{"compound": "Sn2ZrSe5Te", "space_group": "P3m1", "method": "DFT (LDA)", "average DOS within approximately ±0.2 eV of the Fermi level [states/eV per atom]": 0.165}
{"compound": "Cs6HBr5", "space_group": "C2/m, No. 12", "method": "r²SCAN+rVV10", "E_hull [meV per atom]": 49, "cohesive energy per atom [eV atom⁻¹]": 2.92, "ρ_calc [g/cm³]": 3.70}
{"compound": "Mn7AuN2", "space_group": "P4/mmm", "method": "DFT (r2SCAN)", "V/N [Å^3/atom]": 12.8}
{"compound": "C7H14N2O4", "space_group": "P-1, No. 2", "system": "Va_H center, lattice site 2i, frac. coords [-0.01, 0.18, 0.97]", "method": "r²SCAN+rVV10 with HSE06 band edges", "zero-phonon line for electron capture in charge state 0 [eV]": 3.58, "d_FC (electron capture, initial charge state 0) [eV]": 1.72, "average vibrational quantum for electron capture by a centre of charge 0 [meV]": 103, "classical nonradiative multiphonon (NMP) barrier for electron capture in charge state 0 [eV]": 0.50, "PL band maximum ħω_max for radiative capture of a CBM electron in charge state 0 [eV]": 1.86, "PL band width W(300 K) for electron capture by the 0 state [eV]": 1.01}